First-principles data

Formula, Space group, Method, Remark, Result
Cu2YKAs2, P-3m1, r²SCAN, -, cell volume V 130.4 Å³; number of atoms in the cell 6
Ru6NbTa3Ca2, I4mm, HSE12s, -, cell volume V 408.8 Å³; number of formula units Z 2
Zr4SeS, P-6m2, r²SCAN, -, cell volume V 127.1 Å³; number of atoms in the cell 6
aluminum antimonide, Pbam, r2SCAN+rVV10, -, cell volume V 476.2 Å³; number of formula units Z 8
BaCoRhAs2, I-4m2, GGA-PBEsol, -, cell volume V 199.4 Å³; number of atoms in the cell 10
GdBaSb, I4/mmm, r²SCAN, -, cell volume V 440.8 Å³; number of formula units Z 4
Cd2MgSe3, Cc, GGA-PBEsol, -, cell volume V 658.3 Å³; number of formula units Z 4
MgIn8, Immm, r2SCAN+rVV10, -, cell volume V (18 atoms) 448.2 Å³; volume per atom 24.90 Å³
AuPdTi4, Cmmm, PET-OMat-S (machine-learned potential), -, cell volume V (12 atoms) 200.4 Å³
O3-type sodium chromium disulfide, -, GGA-PBE, -, "cell volume V (hexagonal axes, 12 atoms) 217.0 Å³; volume per atom 18.09 Å³"
Y6Ag2Zn, Immm, r²SCAN, -, cell volume V 981.0 Å³; number of atoms in the cell 36; volume per atom 27.25 Å³
Al3CoPt2Hf3, P-62m, HSE06, -, cell volume V (Z = 1) 150.0 Å³
Ta2CuSb3, P-4m2, rev-vdW-DF2, -, cell volume V (Z = 1) 121.8 Å³
HgCu2SiS4, I-42m, HSE06, -, cell volume V (16 atoms) 312.1 Å³
PtLaGe, I41md, PET-OMat-S (machine-learned potential), -, cell volume V 281.2 Å³; number of formula units Z 4
RaGeO3, R-3m, r²SCAN, -, cell volume V (hexagonal axes) 618.3 Å³; number of atoms in the cell 45; volume per atom 13.74 Å³
AlAg, Pmma, r²SCAN, -, cell volume V 65.33 Å³; number of formula units Z 2
SnIn3Ag2Zr2, Fmmm, HSE06, -, cell volume V (32 atoms) 666.2 Å³
YZrAu2Ge2, P3m1, r²SCAN, doubtful: it relaxed to a cell whose proportions differ from the given one's by over 8%, cell volume V (Z = 1) 121.3 Å³
K2CsBr3, Immm, rev-vdW-DF2, -, cell volume V (12 atoms) 483.9 Å³
Pb2AcNaSe4, I4/mmm, GGA-PBEsol, -, cell volume V 461.0 Å³; number of atoms in the cell 16
Zr2Ta3Ir, P63/mmc, MACE-MPA-0 (machine-learned potential), -, cell volume V 232.7 Å³; number of atoms in the cell 12; volume per atom 19.39 Å³
Th2CePbO8, P4/mmm, r²SCAN, -, cell volume V (Z = 1) 167.6 Å³
Zn3MgNa2Rb2P4, Fmm2, GGA-PBEsol, -, cell volume V 1091 Å³; number of atoms in the cell 48
TaLiOCl4, C2/m, r2SCAN+rVV10, -, cell volume V 290.1 Å³; number of formula units Z 2
TlUP2O8, P-3m1, r2SCAN+U, -, cell volume V 210.5 Å³; number of formula units Z 1
TaAlCSi, R3m, GGA-PBEsol, -, "cell volume V (hexagonal axes, Z = 3) 156.4 Å³"
LiGeTaO5, C2/c, MACE-MPA-0 (machine-learned potential), -, cell volume V (Z = 4) 417.0 Å³
CuRhIrTi, Pmmm, r2SCAN+D3(BJ), -, cell volume V (Z = 1) 53.40 Å³
BaAlInPo4, I222, GGA-PBEsol, -, cell volume V (Z = 2) 521.2 Å³
Si8BC6N, P21/m, r²SCAN, -, cell volume V 338.9 Å³; number of atoms in the cell 32
Hf2Ni2Al, P4/mbm, GGA-PBE, -, cell volume V (10 atoms) 160.9 Å³